At the SevenNet-l3i5 (machine-learned potential) level, L21 Ni<sub>2</sub>CuSb shows a unit cell volume of 213.1 Å³ and a number of formula units Z of 4.

At the GGA-PBEsol level, cinnabar-type HgTe (space group P3121) shows a unit cell volume of 163.1 Å³ and a number of formula units Z of 3.

According to HSEsol, C16 Zr<sub>2</sub>Ni has a unit cell volume (Z = 4) of 213.0 Å³ and a volume per atom of 17.75 Å³.

At the GGA-PBEsol level, MgAgSn (space group F-43m) shows a unit cell volume of 268.0 Å³ and a number of formula units Z of 4.

According to r2SCAN meta-GGA, CaScMgPt2 (space group I-4m2) has a unit cell volume of 213.7 Å³ and a number of formula units Z of 2.

At the GGA-PBEsol level, AlB2-type titanium diboride shows a unit cell volume of 25.15 Å³ and a number of formula units Z of 1.

At the GGA-PBEsol level, AgAlTe2 (space group Pmn21) shows a unit cell volume (Z = 2) of 241.1 Å³.

According to GGA-PBEsol, Hf<sub>3</sub>NbAl<sub>12</sub> (space group Im-3m) has a unit cell volume of 526.8 Å³, a number of atoms in the cell of 32 and a volume per atom of 16.46 Å³.

At the r²SCAN+rVV10 level, BaAg<sub>2</sub>SiTe<sub>4</sub> (space group I222) shows a unit cell volume of 503.4 Å³ and a number of formula units Z of 2.

At the r2SCAN meta-GGA level, TaSiN<sub>3</sub> (space group C2/m) shows a unit cell volume of 215.8 Å³ and a number of atoms in the cell of 20.

According to r²SCAN+D3(BJ), Na2HOCl (space group P4mm) has a unit cell volume (Z = 1) of 74.59 Å³.

At the GGA-PBEsol level, Hf<sub>2</sub>C (space group R-3m) shows a unit cell volume (hexagonal axes) of 143.4 Å³ and a number of atoms in the cell of 9.